Computed values

GeVF4 [Pmn21] by r2SCAN with spin–orbit coupling -> spin-only saturation magnetization μ₀M_s 0.42 T
CoIr6Pt [C2/m] by r2SCAN with spin–orbit coupling -> spin-only saturation magnetization μ₀M_s 0.26 T
Mn2Pt9Bi [P4/mmm] by r2SCAN with spin–orbit coupling -> spin-only saturation magnetization μ₀M_s 0.61 T
Co2Ni2Pt [C2/m] by r2SCAN with spin–orbit coupling -> spin-only saturation magnetization μ₀M_s 1.13 T
C5H11GdO8 [P21/m] by r2SCAN with spin–orbit coupling -> spin-only saturation magnetization μ₀M_s 0.35 T
Pd7Cu2 [C2/m] by r2SCAN with spin–orbit coupling -> spin-only saturation magnetization μ₀M_s 0.09 T
Co3Pt [I4/mmm] by r2SCAN with spin–orbit coupling -> spin-only saturation magnetization μ₀M_s 1.50 T [expt.: Co3Pt (phase not stated): saturation magnetisation 1.382 T]
Fe15Ni [Pm-3m] by r2SCAN with spin–orbit coupling -> spin-only saturation magnetization μ₀M_s 2.53 T
Fe2MnGa [I4/mmm] by r2SCAN with spin–orbit coupling -> spin-only saturation magnetization μ₀M_s 2.01 T
FeCo3Pt [P21/m] by r2SCAN with spin–orbit coupling -> spin-only saturation magnetization μ₀M_s 1.71 T
Cd2PaVO6 [R3] by r2SCAN with spin–orbit coupling -> spin-only saturation magnetization μ₀M_s 0.18 T
HfCoRhPt [Pmmm] by r2SCAN with spin–orbit coupling -> spin-only saturation magnetization μ₀M_s 0.33 T
HfMnRu2 [P4/mmm] by r2SCAN with spin–orbit coupling -> spin-only saturation magnetization μ₀M_s 0.66 T
L12 trinickel aluminide by r2SCAN with spin–orbit coupling -> spin-only saturation magnetization μ₀M_s 0.24 T [expt.: saturation moment per atom 0.0575 μB (L12)]
YCrWO6 [P-31c] by r2SCAN with spin–orbit coupling -> spin-only saturation magnetization μ₀M_s 0.32 T
Cs2KVF6 [R-3m] by r2SCAN with spin–orbit coupling -> spin-only saturation magnetization μ₀M_s 0.13 T
Ti3VCo2 [P4/mmm] by r2SCAN with spin–orbit coupling -> spin-only saturation magnetization μ₀M_s 0.07 T
C20H26MnN4O12S2 [P-1] by r2SCAN with spin–orbit coupling -> spin-only saturation magnetization μ₀M_s 0.10 T